Computed values

Formula & Space group & Functional & Result \\
\hline
Au$_2$Ca$_3$Ge$_3$ & Cmcm, no. 63 & DFT-r2SCAN & E$_{hull}$ 30 meV per atom; cohesive energy (E$_{coh}$) 3.84 eV per atom; N(E$_F$) 0.34 per eV per atom; band value of the electronic specific heat coefficient 6.40 mJ/(mol K²); calculated density 6.88 g/cm^3; formation energy per atom including spin-orbit coupling -0.764 eV per atom \\
Rb$_2$CmO$_3$ & C2/m, no. 12 & DFT-r2SCAN & E$_{hull}$ 8 meV per atom; cohesive energy (E$_{coh}$) 4.51 eV per atom; N(E$_F$) 0.48 per eV per atom; band value of the electronic specific heat coefficient 1.37 ×10⁻⁴ k_B/K per atom; calculated density 6.83 g/cm^3; total moment μ$_{tot}$ 6 μB per formula unit \\
Ni$_8$Te & I4/mmm, no. 139 & DFT-r2SCAN & E$_{hull}$ 119 meV per atom; cohesive energy (E$_{coh}$) 4.31 eV per atom; N(E$_F$) 1.11 per eV per atom; band value of the electronic specific heat coefficient 23.67 mJ/(mol K²); calculated density 9.58 g/cm^3; formation energy per atom including spin-orbit coupling 0.078 eV per atom \\
Ca2RhP & Amm2 & DFT-r2SCAN & E$_{hull}$ 69 meV per atom; cohesive energy (E$_{coh}$) 4.18 eV per atom; N(E$_F$) 0.29 per eV per atom; band value of the electronic specific heat coefficient 2.72 mJ/(mol K²); calculated density 3.89 g/cm^3 \\
CaY2Ag3 & P4/mmm & DFT-r2SCAN & E$_{hull}$ 11 meV per atom; cohesive energy (E$_{coh}$) 3.46 eV per atom; N(E$_F$) 0.61 per eV per atom; band value of the electronic specific heat coefficient 8.64 mJ/(mol K²); calculated density 6.18 g/cm^3 \\
ZnRh$_2$Si & Fm$\bar{3}$m, no. 225 & DFT-r2SCAN & E$_{hull}$ 38 meV per atom; cohesive energy (E$_{coh}$) 4.95 eV per atom; N(E$_F$) 0.32 per eV per atom; band value of the electronic specific heat coefficient 3.08 mJ/(mol K²); calculated density 9.71 g/cm^3 \\
ZnNi$_2$Fe & P4/mmm, no. 123 & DFT-r2SCAN & E$_{hull}$ 27 meV per atom; cohesive energy (E$_{coh}$) 4.01 eV per atom; N(E$_F$) 0.50 per eV per atom; band value of the electronic specific heat coefficient 4.68 mJ/(mol K²); calculated density 8.67 g/cm^3 \\
AlZn$_2$Ni & P6$_3$/mmc, no. 194 & DFT-r2SCAN & E$_{hull}$ 82 meV per atom; cohesive energy (E$_{coh}$) 3.07 eV per atom; N(E$_F$) 0.23 per eV per atom; band value of the electronic specific heat coefficient 2.16 mJ/(mol K²); calculated density 6.61 g/cm^3 \\